Calculated properties

crystal, symmetry, case, functional, remark, result
monoclinic YAl3N4, #8, nitrogen interstitial, r2SCAN with HSE06 band edges, -, number of unpaired electrons in the +3 charge state 0.00; number of unpaired electrons in the +2 charge state 1; number of unpaired electrons in the +1 charge state 0.00; number of unpaired electrons in the 0 charge state 1; number of unpaired electrons in the -1 charge state 0.00; number of unpaired electrons in the -3 charge state 0.00
tetragonal CaPd15Bi4, #123, -, r2SCAN, -, ρλ along the worst axis 55.5 ×10⁻¹⁶ Ω m²
CrNiP, P-62m, -, r2SCAN, -, optical reflectivity R at 450 nm 43 %; optical reflectivity R at 550 nm 48 %; optical reflectivity R at 633 nm 49 %; optical reflectivity R at 650 nm 49 %
tetragonal Be2TeSe, #115, conduction electrons, r2SCAN + spin-orbit coupling, -, absolute Seebeck coefficient S(T = 600 K) at doping level N = 1e+18 cm⁻³ -470 uV/K; absolute Seebeck coefficient S(T = 600 K) at doping level N = 1e+19 cm⁻³ -278 uV/K; absolute Seebeck coefficient S(T = 600 K) at doping level N = 1e+20 cm⁻³ -130 uV/K
orthorhombic HfZr14Nb, #38, -, r2SCAN, -, "intraband plasma frequency 3.69 eV; square root of the mean-square Fermi velocity 3.50 ×10⁵ m/s; ρ0λ product 14.4 ×10⁻¹⁶ Ω m²; ωp,min 3.46 eV; highest plasma frequency ωp in any direction 3.80 eV; ρ × λ (best axis) 13.9 ×10⁻¹⁶ Ω m²"
KCu3O(SO4)2Cl, Pnma, -, r2SCAN+U, -, electric field gradient Vzz at K -1.62 ×10²¹ V/m²; quadrupole asymmetry parameter for potassium 0.93; size of the K NMR quadrupolar coupling CQ 2.36 MHz; highest-frequency K NQR line 1.34 MHz; electric field gradient Vzz at Cl -7.99 ×10²¹ V/m²; quadrupole asymmetry parameter for chlorine 0.32
SrO(100)/CuInSe2(103) junction, -, -, r2SCAN+rVV10, -, work of separation 0.520 J m⁻²; smallest cross-interface atomic separation 1.86 Å; interfacial dipole energy -1.78 eV
orthorhombic Ag2Bi2SeS3, #44, -, r2SCAN, -, band center ε_4p − E_VBM of occupied Se states -3.08 eV; sulfur 3p occupation number per atom 4.8; band center ε_3p − E_VBM of occupied S states -3.22 eV
rhombohedral HgGa4P4Se, #160, -, r2SCAN, -, hole effective mass in the ab plane 0.73 m₀; mh* (∥ c) 14 m₀
orthorhombic Mg6AlSn, #38, -, r2SCAN, -, average Bader volume of Mg 10.1 Å^3; average Bader volume of Al 43.1 Å^3; average Bader volume of Sn 48.2 Å^3
ZrRh3(110)/Sr2B2O5(001) junction, -, -, r2SCAN+rVV10, this method failed a lab check: work of separation, work of separation 1.67 J m⁻²
cubic Ca3AgO, #221, -, r2SCAN, -, V/N 22.2 Å³/atom
Ca4PtO6, R-3c, -, r2SCAN, -, platinum 5d occupation number per atom 7.6; band center ε_5d − E_VBM of occupied Pt states -3.89 eV; oxygen 2p occupation number per atom 5.2; band center ε_2p − E_VBM of occupied O states -2.64 eV
orthorhombic HfTaAs, #62, -, "r2SCAN, for the best-conducting or the mean polarisation", above a zero of ε1 at 1.27 eV that is too damped to count, lowest plasmon energy (best-conducting or mean polarization) 20.62 eV
rutile-type ZrO2, -, -, PBEsol, -, lowest zone-center optical phonon frequency (negative if imaginary) 112.3 cm^-1
monoclinic Sc3MgC, #12, -, r2SCAN, -, "intraband plasma frequency 2.20 eV; square root of the mean-square Fermi velocity 2.53 ×10⁵ m/s; ρ0λ product 29.1 ×10⁻¹⁶ Ω m²; ωp,min 1.59 eV; highest plasma frequency ωp in any direction 2.59 eV; ρ × λ (best axis) 24.1 ×10⁻¹⁶ Ω m²"
amorphous Hf18.9La13.5Zr3.2O64.4, -, -, r2SCAN+rVV10, a learned potential made the glass, specific heat capacity in the harmonic approximation at 100 K 0.137 J/g·K; specific heat capacity in the harmonic approximation at 150 K 0.198 J/g·K; specific heat capacity in the harmonic approximation at 200 K 0.244 J/g·K; specific heat capacity in the harmonic approximation at 250 K 0.277 J/g·K; specific heat capacity in the harmonic approximation at 300 K 0.301 J/g·K; specific heat capacity in the harmonic approximation at 400 K 0.330 J/g·K
"GaAs(100)/ZnSnAs2(100) interface, fit 3", -, -, r2SCAN+rVV10 with HSE06 band edges, not checked against measurements, valence band step from ZnSnAs2 to GaAs -0.20 eV; conduction band step from ZnSnAs2 to GaAs 0.46 eV
La2CuSbS5, Cmc21, -, r2SCAN, -, electron effective mass 0.65 m₀
orthorhombic Ba3H5Br, #63, -, r2SCAN, -, effective hole mass parallel to a 0.64 m₀; mh* (∥ c) 0.98 m₀; hole effective mass along [010] 4.9 m₀
tetragonal Na3MoO4, #121, -, PBEsol, doubtful: the gap is so narrow that the bands may be inverted, mh* (harmonic average over directions) 4.024 m₀
L21 Co2FeSi, -, -, r2SCAN, -, mass density 7.63 g/cm³; energy above the convex hull of competing phases -43 meV/atom; cohesive energy (E_coh) 5.11 eV/atom; total density of states (TDOS) at EF 0.17 per eV per atom
hexagonal CsMgPO4·6H2O, -, -, r2SCAN+rVV10, -, electron effective mass 0.49 m₀
Mg(10-10)/NaO(0001) junction, -, -, r2SCAN+rVV10, this method failed a lab check: work of separation, work of separation 3.27 J m⁻²